DFT results

We ran spin-polarised G₀W₀@r²SCAN (with PBE+U's spin-orbit coupling added) on cubic FeF₃ (Pm3̄m) and found that its conduction band edge spin splitting (r2SCAN+G0W0 with SOC) is 0.00 eV, its G0W0 quasiparticle band gap including spin-orbit coupling (r2SCAN starting point) is 5.88 eV and its onset of unoccupied d states measured from the conduction band bottom (G0W0+SOC, r2SCAN starting point) is 0.00 eV.